Calculations on Ba6MgPd (Amm2) with DFT (r2SCAN) yield a plasma frequency of 1.17 eV, a rms Fermi velocity of 2.29 ×10⁵ m/s, a resistivity times mean free path of 86.1 ×10⁻¹⁶ Ω m², a lowest plasma frequency of 0.99 eV, a highest plasma frequency of 1.38 eV and a resistivity times mean free path along best axis of 64.8 ×10⁻¹⁶ Ω m².
With GW (G0W0@PBE), we obtain for BeHgMgS3 (P3m1, trigonal) a calculated band gap of 2.14 eV.
With DFT (r2SCAN), we obtain for WZr5 (Cm, monoclinic) an electrons per atom (filled shells, Zr 4d) of 3.1, a band centre from the Fermi level (filled shells, Zr 4d) of -1.45 eV, an electrons per atom (filled shells, W 5d) of 5.1 and a band centre from the Fermi level (filled shells, W 5d) of -1.57 eV.
Calculations on InGa2Al3P6 (P3m1) with PET-OMAD-S (machine-learned potential) yield an elastic constant C44 of 32.65 GPa, a Poisson's ratio (Hill average) of 0.285, a Vickers hardness (empirical estimate) of 5.882 GPa, a longitudinal speed of sound in a polycrystal of 6.162 km/s, a transverse speed of sound in a polycrystal of 3.379 km/s and an elastic Debye temperature of 405.6 K.
Calculations on Hf3FeCo2Pt6 (C2/m) with MACE-MPA-0 (machine-learned potential) yield a formation energy of -0.82 eV per atom.
Calculations on Ca2Rh3Ir (R-3m) with DFT (r2SCAN) yield a nearest neighbours (Rh–Ir) of 2.64 Å and a nearest neighbours (Ca–Rh) of 3.08 Å.
With r²SCAN with HSE06 band edges, we obtain for the ScRh/InAs(001) interface (remark: this method failed its lab check) an electron barrier of -0.58 eV and a hole barrier of 0.83 eV.
With r²SCAN+rVV10, we obtain for Bi(0001) on SnO2(100) (rutile structure) (remark: this method failed a lab check: a work of adhesion's change between two substrates) a work of separation of 0.52 J/m², a work of adhesion (at most twice the metal's surface energy) of 0.52 J/m² and a contact angle of 48 degrees.